First-principles data

compound & space group & experimental value & theory & result \\
\hline
VCoNiS4 & Imma & - & r2SCAN & energy above hull 65 meV/atom; cohesive energy 4.42 eV/atom; states at Fermi level 0.64 per eV per atom; unenhanced Sommerfeld coefficient 10.64 mJ/(mol K²); density 4.56 g/cm³ \\
FeAgSb6 & C2/m & - & r2SCAN+rVV10 & energy above hull 95 meV/atom; cohesive energy 3.01 eV/atom; states at Fermi level 0.32 per eV per atom; unenhanced Sommerfeld coefficient 6.00 mJ/(mol K²); density 7.23 g/cm³; formation energy with spin-orbit coupling 0.097 eV/atom \\
La5P4Se & Immm & - & r2SCAN+rVV10 & energy above hull 3 meV/atom; cohesive energy 5.77 eV/atom; states at Fermi level 0.22 per eV per atom; unenhanced Sommerfeld coefficient 5.2 mJ/(mol K²); density 5.38 g/cm³ \\
BaAgGaGe2 & I-4m2 & - & r2SCAN & energy above hull 45 meV/atom; cohesive energy 3.49 eV/atom; states at Fermi level 0.20 per eV per atom; unenhanced Sommerfeld coefficient 2.30 mJ/(mol K²); density 6.68 g/cm³ \\
Al2NiLa6 & P-62m & - & r2SCAN & energy above hull 56 meV/atom; cohesive energy 4.18 eV/atom; states at Fermi level 0.89 per eV per atom; unenhanced Sommerfeld coefficient 18.90 mJ/(mol K²); density 5.94 g/cm³ \\
Sc2Cu2Ge3 & Cmcm & - & r2SCAN & energy above hull 44 meV/atom; cohesive energy 4.49 eV/atom; states at Fermi level 0.26 per eV per atom; unenhanced Sommerfeld coefficient 4.27 mJ/(mol K²); density 6.29 g/cm³ \\
BaSi & Pnma & BaSi (Cmcm): density 4.433 g/cm³ (X-ray) & r2SCAN & energy above hull 11 meV/atom; cohesive energy 3.87 eV/atom; states at Fermi level 0.18 per eV per atom; unenhanced Sommerfeld coefficient 0.84 mJ/(mol K²); density 4.39 g/cm³ \\
Pu2UCa3N6 & C2/m & - & r2SCAN & energy above hull 11 meV/atom; cohesive energy 5.44 eV/atom; states at Fermi level 0.26 per eV per atom; unenhanced Sommerfeld coefficient 7.2 mJ/(mol K²); density 8.47 g/cm³; formation energy with spin-orbit coupling -1.559 eV/atom \\
UTl2KTe4 & P2/m & - & r2SCAN+rVV10 & energy above hull 70 meV/atom; cohesive energy 3.44 eV/atom; states at Fermi level 0.52 per eV per atom; unenhanced Sommerfeld coefficient 9.76 mJ/(mol K²); density 6.89 g/cm³; formation energy with spin-orbit coupling -0.707 eV/atom \\
GaAuBr5 & C2/c & - & r2SCAN+rVV10 & energy above hull 47 meV/atom; cohesive energy 2.58 eV/atom; states at Fermi level 0.05 per eV per atom; unenhanced Sommerfeld coefficient 0.84 mJ/(mol K²); density 5.08 g/cm³; formation energy with spin-orbit coupling -0.533 eV/atom \\
Pt2Te3 & R-3c & - & r2SCAN+rVV10 & energy above hull 123 meV/atom; cohesive energy 4.24 eV/atom; states at Fermi level 0.45 per eV per atom; unenhanced Sommerfeld coefficient 5.25 mJ/(mol K²); density 10.38 g/cm³; formation energy with spin-orbit coupling -0.253 eV/atom \\
Ti4SnTe8 & F-43m & - & r2SCAN+rVV10 & energy above hull 50 meV/atom; cohesive energy 4.04 eV/atom; states at Fermi level 0.44 per eV per atom; unenhanced Sommerfeld coefficient 13.5 mJ/(mol K²); density 5.94 g/cm³; formation energy with spin-orbit coupling -0.709 eV/atom \\